Within SevenNet-0 (machine-learned potential), CsRbTiCl6 (F-43m) is found to have a cell volume V (36 atoms) of 1134 Å³ and a volume per atom of 31.51 Å³. Within DFT-HSE06, H2 O2 Sr1 (Pnma) is found to have a volume of the unit cell (20 atoms) of 237.2 Å³. Within r2SCAN0, As1 Nb1 O5 (P4/n) is found to have a unit-cell volume of 173.7 Å³ and a number of atoms in the cell of 14. Ga2 In2 Mg1 Mn6 Sn2 (P6/mmm) was studied in DFT-r2SCAN, where its unit cell volume equals 237.6 Å³ and its number of formula units Z equals 1. beta-Si3N4 (P63/m) was studied in PET-MAD-S 1.6 (machine-learned potential), where its unit-cell volume equals 145.5 Å³ and its number of atoms in the cell equals 14. MgAg2GeTe4 (I-4) was studied in PET-MAD-S 1.6 (machine-learned potential), where its volume of the unit cell equals 510.7 Å³ and its number of formula units Z equals 2. As1 N1 Ti2 (R3m) was studied in DFT-HSE06, where its conventional cell volume (hexagonal axes) equals 151.1 Å³ and its number of atoms in the cell equals 12. Ba1 In4 O8 Sr1 (Pm) was studied in SevenNet-l3i5 (machine-learned potential), where its unit cell volume equals 222.1 Å³, its number of formula units Z equals 1 and its volume per atom equals 15.86 Å³. Within DFT-r2SCAN, Cu2 Li1 (P6/mmm) is found to have a conventional cell volume of 37.08 Å³ and a number of formula units Z of 1. Within DFT-PBE, Ca2 Ge1 (Pnma) is found to have a conventional cell volume (12 atoms) of 338.4 Å³ and a volume per atom of 28.20 Å³. Ge1 Hf1 V1 (P4/nmm) was studied in DFT-r2SCAN, where its cell volume V (6 atoms) equals 98.38 Å³ and its volume per atom equals 16.40 Å³. Ge3 S4 Se2 (P3m1) was studied in r2SCAN+D3(BJ), where its cell volume (9 atoms) equals 186.8 Å³. ordered Mg<sub>0.875</sub>Cd<sub>0.125</sub> (P-6m2) was studied in MACE-MPA-0 (machine-learned potential), where its conventional cell volume equals 179.4 Å³ and its number of atoms in the cell equals 8. Within r2SCAN+D4, Pt3 Se4 (R-3m) is found to have a conventional cell volume (hexagonal axes, 21 atoms) of 422.3 Å³. Within DFT-PBEsol, Ag1 Ti2 (I4/mmm) is found to have a unit cell volume of 99.60 Å³ and a number of atoms in the cell of 6. As1 Ga1 In1 P1 (R3m) was studied in DFT (LDA), where its conventional cell volume (hexagonal axes) equals 281.5 Å³ and its number of formula units Z equals 3. Within DFT-r2SCAN, Ac2 Pd6 Si1 (P-3m1) is found to have a unit cell volume of 177.6 Å³ and a number of formula units Z of 1. Within DFT-r2SCAN, Ni2InGe (P21/m) is found to have a unit cell volume of 121.3 Å³ and a number of formula units Z of 2. Ga3 O2 Y6 (I4/mmm) was studied in rMS-RPBEl, where its conventional cell volume equals 499.9 Å³, its number of atoms in the cell equals 22 and its volume per atom equals 22.72 Å³. Within rev-vdW-DF2, Al1 B1 Ga1 N3 (Cmcm) is found to have a unit cell volume of 241.7 Å³ and a number of atoms in the cell of 24. YAuGe (P63mc) was studied in DFT-r2SCAN, where its cell volume equals 125.6 Å³ and its number of formula units Z equals 2. Within r2SCAN+SOC, TiTaCo2Si2 (Amm2) is found to have a unit cell volume of 155.4 Å³ and a number of atoms in the cell of 12. As2 Ba3 O8 (R-3m) was studied in DFT-r2SCAN, where its unit cell volume (hexagonal axes) equals 616.6 Å³ and its number of atoms in the cell equals 39. Within r2SCAN+D4, NbI3 (P63/mcm) is found to have a unit-cell volume of 301.0 Å³ and a number of atoms in the cell of 8. Within r2SCANh, Mg1 Ni1 O2 (P4/mmm) is found to have a unit cell volume (4 atoms) of 36.28 Å³. HfTi3Si2 (P-3m1) was studied in MACE-MPA-0 (machine-learned potential), where its conventional cell volume equals 95.37 Å³ and its number of formula units Z equals 1. Within DFT-r2SCAN, Au1 Mo1 Ta1 (P2<sub>1</sub>/m) is found to have a cell volume V of 101.3 Å³, a number of formula units Z of 2 and a volume per atom of 16.89 Å³. Ag1 Pd2 (C2/m) was studied in DFT-r2SCAN, where its unit-cell volume equals 188.3 Å³ and its number of formula units Z equals 4. Within HISS, Ti1 W3 (P4/mmm) is found to have a volume of the conventional unit cell of 62.83 Å³ and a number of atoms in the cell of 4. Within DFT-PBE, Ba2 O6 Ti1 Zr1 (P4/mmm) is found to have a cell volume V of 140.4 Å³ and a number of formula units Z of 1. Within PET-OMAD-S (machine-learned potential), Ge1 Se1 Sn2 Te2 (P-3m1) is found to have a unit cell volume (Z = 1) of 165.6 Å³ and a volume per atom of 27.60 Å³. Within DFT-HSE06, Nb2Ge (P4/nmm) is found to have a unit cell volume (6 atoms) of 101.9 Å³.